{"compound": "rhombohedral CrFeO3", "space_group": "R32", "method": "revPBE", "unit-cell volume (hexagonal axes) [Å³]": 304.7, "number of formula units Z": 6, "volume per atom [Å³]": 10.16}
{"compound": "hexagonal GeHfO4", "space_group": "P-6m2", "method": "PBEsol", "unit-cell volume [Å³]": 302.8, "number of atoms in the cell": 12, "volume per atom [Å³]": 25.23}
{"compound": "In2Al2NAs3", "space_group": "Amm2", "method": "PBEsol", "unit-cell volume (Z = 2) [Å³]": 345.6}
{"compound": "cubic VFeOsAl", "space_group": "F-43m", "method": "r2SCAN", "unit-cell volume (Z = 4) [Å³]": 200.6, "volume per atom [Å³]": 12.54}
{"compound": "monoclinic Mg5InGa6Al3Te20", "space_group": "C2", "method": "r2SCAN", "unit-cell volume (70 atoms) [Å³]": 2311, "volume per atom [Å³]": 33.01}
{"compound": "Ta48CrSi15", "space_group": "P1", "method": "r2SCAN", "unit-cell volume [Å³]": 1078, "number of atoms in the cell": 64, "volume per atom [Å³]": 16.84}
{"compound": "antifluorite copper(I) selenide", "space_group": "Fm-3m", "method": "HSE06", "unit-cell volume (Z = 4) [Å³]": 198.0}
{"compound": "trigonal V2Fe", "space_group": "P-3m1", "method": "r2SCAN", "remark": "doubtful: a missing or small moment may come from starting with too little spin, or none", "unit-cell volume (3 atoms) [Å³]": 36.40}
{"compound": "Ba2RuTaO6", "space_group": "P4/mmm", "method": "AM05", "unit-cell volume (Z = 1) [Å³]": 132.1}
{"compound": "Ni2Bi3", "space_group": "R-3c", "method": "r²SCAN+rVV10", "unit-cell volume (hexagonal axes, Z = 6) [Å³]": 654.3, "volume per atom [Å³]": 21.81}
{"compound": "tetragonal ZrAu2", "space_group": "I4/mmm", "method": "PBE", "unit-cell volume [Å³]": 114.4, "number of formula units Z": 2}
{"compound": "tetragonal magnesium peroxide", "space_group": "I41/amd", "method": "PBE", "unit-cell volume (Z = 4) [Å³]": 153.1}